DFT results

compound  symmetry  method  r2SCAN orbital moment on the atom with the largest magnetic moment [μ_B]
WFe5P3  Amm2  r2SCAN with spin-orbit coupling in second variation  0.050